Computed values

| formula | space group | functional | cell volume V (6 atoms) [Å³] |
|---|---|---|---|
| YRh₅ | P6/mmm, hexagonal | SevenNet-l3i5 (machine-learned potential) | 103.5 |